CdMg4SSe4 [Imm2]; PBEsol+D3; volume of the conventional unit cell: 510.7 Å³; number of formula units Z: 2; volume per atom: 25.54 Å³
O6Sr2TaY [I4/m]; DFT-HSE06; volume of the conventional unit cell: 281.6 Å³; number of atoms in the cell: 20; volume per atom: 14.08 Å³